We ran r²SCAN+rVV10 and r²SCAN on tetragonal Ca3SnSe4 (P4/mmm) and found that its frequency of the strongest IR mode is 37 cm⁻¹, its band strength A of the most intense IR absorption is 1389 km/mol, its total IR intensity is 3526 km/mol and its highest longitudinal-optic (LO) polar mode frequency is 252 cm⁻¹.
When hexagonal magnesium boron nitride (Mg3BN3) (P6_3/m) is calculated with r²SCAN, the frequency of the strongest IR mode is 1002 cm⁻¹, the band strength A of the most intense IR absorption is 2806 km/mol, the total IR intensity is 6594 km/mol and the highest longitudinal-optic (LO) polar mode frequency is 1115 cm⁻¹.
We ran r²SCAN on CaBe2As2 (P-3m1) and found that its frequency of the strongest IR mode is 413 cm⁻¹, its band strength A of the most intense IR absorption is 1309 km/mol, its total IR intensity is 2464 km/mol and its highest longitudinal-optic (LO) polar mode frequency is 501 cm⁻¹.
When trigonal MgSnVF6 (P-31c) is calculated with r²SCAN+U and HSE06, the frequency of the strongest IR mode is 415 cm⁻¹, the band strength A of the most intense IR absorption is 681 km/mol, the total IR intensity is 2918 km/mol and the highest longitudinal-optic (LO) polar mode frequency is 531 cm⁻¹.
We ran r²SCAN+rVV10 and r²SCAN on monoclinic Sn2SeS (P2_1/m) and found that its frequency of the strongest IR mode is 127 cm⁻¹, its band strength A of the most intense IR absorption is 457 km/mol, its total IR intensity is 2271 km/mol and its highest longitudinal-optic (LO) polar mode frequency is 270 cm⁻¹.
When CoW2Cl10 (Cc) is calculated with r²SCAN+U+rVV10 and HSE06, the frequency of the strongest IR mode is 363 cm⁻¹, the band strength A of the most intense IR absorption is 419 km/mol, the total IR intensity is 1892 km/mol and the highest longitudinal-optic (LO) polar mode frequency is 387 cm⁻¹.
When monoclinic BaCo2Si2O7 (C2/c) is calculated with r²SCAN+U and HSE06, the frequency of the strongest IR mode is 922 cm⁻¹, the band strength A of the most intense IR absorption is 925 km/mol, the total IR intensity is 7523 km/mol and the highest longitudinal-optic (LO) polar mode frequency is 1037 cm⁻¹.
When orthorhombic Rb2ZnH4 (Pnma) is calculated with r²SCAN, the frequency of the strongest IR mode is 651 cm⁻¹, the band strength A of the most intense IR absorption is 1262 km/mol, the total IR intensity is 7217 km/mol and the highest longitudinal-optic (LO) polar mode frequency is 1559 cm⁻¹.
We ran r²SCAN+rVV10 and r²SCAN on monoclinic AgInGa4Te8 (C2) and found that its frequency of the strongest IR mode is 162 cm⁻¹, its band strength A of the most intense IR absorption is 356 km/mol, its total IR intensity is 2005 km/mol and its highest longitudinal-optic (LO) polar mode frequency is 232 cm⁻¹.
When triclinic CaCr(CO3)2 (P-1) is calculated with r²SCAN+U and HSE06, the frequency of the strongest IR mode is 1464 cm⁻¹, the band strength A of the most intense IR absorption is 3148 km/mol, the total IR intensity is 7984 km/mol and the highest longitudinal-optic (LO) polar mode frequency is 1618 cm⁻¹.
When Ba3NbF10 (Cmcm) is calculated with r²SCAN and HSE06, the frequency of the strongest IR mode is 459 cm⁻¹, the band strength A of the most intense IR absorption is 578 km/mol, the total IR intensity is 3646 km/mol and the highest longitudinal-optic (LO) polar mode frequency is 553 cm⁻¹.
When triclinic C6H12MgO14P2 (P-1) is calculated with r²SCAN+rVV10 and r²SCAN, the frequency of the strongest IR mode is 2961 cm⁻¹, the band strength A of the most intense IR absorption is 6331 km/mol, the total IR intensity is 28619 km/mol and the highest longitudinal-optic (LO) polar mode frequency is 3667 cm⁻¹.